R-3 CaPdF6(01-12) on I41/amd YPO4(110)
functional: r2SCAN+rVV10
interfacial work of separation: 0.68 J m-2
shortest interatomic distance across the interface: 2.36 Å
interface dipole Δ: -0.59 eV

film of monoclinic Al2O3 (100) on rhombohedral Cs2O (10-14)
functional: r2SCAN+rVV10
interfacial work of separation: 0.797 J m-2
shortest interatomic distance across the interface: 1.77 Å
interface dipole Δ: 2.35 eV

film of rhombohedral Ga2O3 (10-11) on cubic BP (110)
functional: r2SCAN+rVV10
interfacial work of separation: 2.39 J m-2
shortest interatomic distance across the interface: 1.45 Å
interface dipole Δ: -0.765 eV

film of monoclinic Ni3Sn4 (001) on cubic Laves phase PrPt2 (100)
functional: r2SCAN+rVV10
interfacial work of separation: 2.70 J m-2
shortest interatomic distance across the interface: 2.61 Å
Φ(Ni3Sn4) − Φ(PrPt2): 0.24 eV

P63/mmc PtSn(10-10) on Pm-3m Ba3SnO(100)
functional: r2SCAN+rVV10
interfacial work of separation: 1.62 J m-2
shortest interatomic distance across the interface: 2.80 Å
Φ(PtSn) − Φ(Ba3SnO): 1.51 eV

P-31m Li2ZrF6(10-10) on I4/mmm Ca4As2O(103)
functional: r2SCAN+rVV10
interfacial work of separation: 1.02 J m-2
shortest interatomic distance across the interface: 2.24 Å
interface dipole Δ: -1.39 eV

film of tetragonal NbPd3 (001) on cubic Fe (100)
functional: r2SCAN+rVV10
interfacial work of separation: 5.29 J m-2
shortest interatomic distance across the interface: 2.60 Å
Φ(NbPd3) − Φ(Fe): 0.95 eV

film of cubic Ir (100) on cubic CdSe (100)
functional: r2SCAN+rVV10
remark: this method failed a lab check: work of separation
interfacial work of separation: 2.83 J m-2

film of cubic Xe (110) on monoclinic YTaO4 (11-1), coincidence cell 3
functional: r2SCAN+rVV10
interfacial work of separation: 0.138 J m-2
shortest interatomic distance across the interface: 3.45 Å
interface dipole Δ: -0.123 eV

Ni (001)/Si3N4 (0001) (α-silicon nitride structure) interface
functional: r2SCAN+rVV10
remark: this method failed its lab check
interfacial work of separation: 2.81 J m-2
metal–substrate work of adhesion Wa (not exceeding 2σ_metal): 2.81 J m-2
Young contact angle θY: 92 deg

film of α2-Ti3Al (10-10) on cubic ZrN (100)
functional: r2SCAN+rVV10
interfacial work of separation: 2.63 J m-2
shortest interatomic distance across the interface: 2.10 Å
Φ(Ti3Al) − Φ(ZrN): 2.03 eV

film of orthorhombic Ni3B (011) on monoclinic CuAl (10-1)
functional: r2SCAN+rVV10
interfacial work of separation: 4.45 J m-2
shortest interatomic distance across the interface: 2.10 Å
Φ(Ni3B) − Φ(CuAl): 0.30 eV

film of wurtz-stannite Cu2CdSiS4 (110) on orthorhombic AlGaN2 (010) [wurtzite (10-10)]
functional: r2SCAN+rVV10
interfacial work of separation: 0.80 J m-2
shortest interatomic distance across the interface: 1.94 Å
interface dipole Δ: 0.52 eV

film of trigonal La2O3 (0001) on monoclinic In2Ge2O7 (110)
functional: r2SCAN+rVV10
interfacial work of separation: 1.52 J m-2
shortest interatomic distance across the interface: 2.08 Å
interface dipole Δ: -0.98 eV

film of tetragonal AgLaOS (001) on tetragonal Bi2O2Se (103)
functional: r2SCAN+rVV10
interfacial work of separation: 0.964 J m-2
shortest interatomic distance across the interface: 2.37 Å
interface dipole Δ: 0.205 eV

film of tetragonal Ba2TiSi2O8 (100) on α-B6O (10-11)
functional: r2SCAN+rVV10
interfacial work of separation: 1.57 J m-2
shortest interatomic distance across the interface: 1.39 Å
interface dipole Δ: -2.16 eV